DFT results

## C18H10F2N2O (space group P-1)
HSE06 results
theoretical electronic band gap: 3.78 eV

## TaW (space group Imma)
r2SCAN results
real part ε_1 of the complex permittivity for 633 nm light: -1.3
Im(ε) at 633 nm: 21

## 3C-SiC (space group F-43m), F on C's site, in the growth that favours it most
r²SCAN with HSE06 band edges results
remark: further charges may be stable
defect formation energy of the +3 charge state for E_F at the valence band edge: 0.48 eV
defect formation energy of the +2 charge state for E_F at the valence band edge: 1.64 eV
defect formation energy of the +1 charge state for E_F at the valence band edge: 3.27 eV
defect formation energy of the 0 charge state for E_F at the valence band edge: 5.46 eV

## Ag3Sc(AsO4)2 (space group C2/m), holes
r²SCAN with spin–orbit coupling results
remark: The undoped crystal's own electrons and holes change the coefficient by 10 μV/K or more up to 10¹⁸ per cm³ at 900 K, and the second set's often at heavier doping and lower temperature too. Those values hang on the gap, and on giving electrons and holes the same relaxation time. r2SCAN usually makes a gap too narrow. HSE06 gives these bands a gap of 2.61 eV; The holes are so heavy that they may hop rather than move in bands, which the calculation assumes
Seebeck coefficient α for a doping density of 1e+18/cm³ at 300 K: 762 μV K⁻¹
Seebeck coefficient α for a doping density of 1e+19/cm³ at 300 K: 563 μV K⁻¹
Seebeck coefficient α for a doping density of 1e+20/cm³ at 300 K: 365 μV K⁻¹
Seebeck coefficient α for a doping density of 1e+21/cm³ at 300 K: 168 μV K⁻¹